First-principles data

At the PET-MAD-S 1.6 (machine-learned potential) level, P2S6SbTl (space group P2_1) shows a volume of the unit cell of 506.0 Å³ and a number of atoms in the cell of 20.

According to DFT (r2SCAN), MoPd8Pt2 (space group P-1) has a cell volume V (11 atoms) of 164.2 Å³.

At the DFT (r2SCAN) level, In2Ti5W3 (space group Pmmm) shows a unit-cell volume of 1372 Å³ and a number of formula units Z of 8.

At the DFT (r2SCAN) level, BaS2Sn (space group P2_1/c) shows a volume of the unit cell (Z = 4) of 474.6 Å³.

According to DFT (r2SCAN), Al2AsCuSe2 (space group I-4m2) has a volume of the conventional unit cell (Z = 2) of 264.4 Å³ and a volume per atom of 22.03 Å³.

At the SevenNet-l3i5 (machine-learned potential) level, Ga3AlP4 (space group Amm2) shows a volume of the unit cell of 333.0 Å³ and a number of formula units Z of 2.

According to PBE+U, Ca8MnO14Si2 (space group C2) has a unit cell volume of 642.0 Å³ and a number of formula units Z of 2.

According to PET-MAD-S 1.6 (machine-learned potential), CuO2Rh (space group P6_3/mmc) has a unit-cell volume of 93.70 Å³ and a number of formula units Z of 2.

According to DFT (r2SCAN), NaLi3Cl2I2 (space group C2) has a conventional cell volume (16 atoms) of 450.1 Å³.

According to DFT-PBEsol, chalcopyrite AgGaS2 has a conventional cell volume (Z = 4) of 335.3 Å³.

At the DFT (r2SCAN) level, B4HfTa (space group P6/mmm) shows a unit-cell volume (Z = 1) of 56.76 Å³.

At the MACE-MPA-0 (machine-learned potential) level, Bi2MnFeO6 (space group R3) shows a volume of the conventional unit cell (hexagonal axes, Z = 3) of 389.8 Å³.

According to DFT (r2SCAN), AgGaS4Sn (space group I-4) has a volume of the conventional unit cell of 339.9 Å³ and a number of atoms in the cell of 14.

According to DFT (LDA), Pt2S7SeSn2 (space group P3m1) has a volume of the unit cell of 233.0 Å³ and a number of formula units Z of 1.

At the PET-OMat-S (machine-learned potential) level, AgInSTe (space group I2_12_12_1) shows a conventional cell volume (16 atoms) of 476.2 Å³.

At the hybrid DFT (HSE06) level, CuIn (space group P4/mmm) shows a volume of the unit cell of 34.97 Å³, a number of formula units Z of 1 and a volume per atom of 17.49 Å³.

At the hybrid DFT (HSE06) level, Ba2O7Ra2 (space group P4/nmm) shows a volume of the unit cell (22 atoms) of 402.4 Å³.

According to DFT (LDA), Al2Ga4PSb5 (space group P3m1) has a unit-cell volume (12 atoms) of 319.4 Å³.

According to PET-OMat-S (machine-learned potential), Li9NTe3 (space group Pm-3m) has a unit cell volume of 225.8 Å³ and a number of formula units Z of 1.

At the DFT-PBEsol level, Cd4HgO5 (space group C2/m) shows a conventional cell volume of 263.0 Å³ and a number of formula units Z of 2.

According to DFT (LDA), WAg (space group Cmmm) has a volume of the unit cell (Z = 2) of 62.43 Å³.

According to MEAM (force field), Co5FeMn (space group P2/m) has a unit cell volume of 158.4 Å³ and a number of atoms in the cell of 14.

According to DFT (r2SCAN), AlCoFeTa (space group F-43m) has a cell volume V of 208.5 Å³ and a number of atoms in the cell of 16.

According to r2SCAN+rVV10, In2Se3 (space group P-3m1) has a conventional cell volume (Z = 1) of 129.3 Å³.